Simulation summary

| Formula | Symmetry | Method | Result |
|---|---|---|---|
| Ga2CuAgSe4 | Amm2 | B1WC | unit cell volume 363.8 Å³; number of atoms in the cell 16 |
| zinc-blende aluminum phosphide | F-43m | PET-MAD-S 1.6+D3(BJ) (machine-learned potential) | unit cell volume 161.9 Å³; number of atoms in the cell 8 |
| GeBiSb3Se7 | P3m1 | rev-vdW-DF2 | unit cell volume 320.6 Å³; number of formula units Z 1; volume per atom 26.72 Å³ |
| V2Mo | P-3m1 | PET-MAD-S 1.6 (machine-learned potential) | unit cell volume (3 atoms) 42.48 Å³ |
| CuAg | P4/mmm | EAM (force field) | unit cell volume 29.82 Å³; number of formula units Z 1 |
| PtRu2Mg3Y2Gd | Amm2 | r²SCAN | unit cell volume 371.7 Å³; number of formula units Z 2; volume per atom 20.65 Å³ |
| HgCu2GeTeS3 | Cm | r²SCAN | unit cell volume 350.7 Å³; number of atoms in the cell 16 |
| NbAlMg2O6 | R3 | r²SCAN | unit cell volume (hexagonal axes, Z = 3) 305.7 Å³ |
| Bi6Sn3Te11Se | Cm | r2SCAN+rVV10 | unit cell volume (42 atoms) 1418 Å³ |
| ordered Cd0.5Zn0.5Se0.5Te0.5 | R3m | GGA-PBEsol | unit cell volume (hexagonal axes, 12 atoms) 336.3 Å³ |
| ordered Sn0.125Ge0.125Si0.75 | P-42m | DFT-LDA | unit cell volume 171.6 Å³; number of atoms in the cell 8 |
| vanadium aluminum carbide MAX phase | P63/mmc | GGA-PBEsol | unit cell volume (8 atoms) 94.16 Å³ |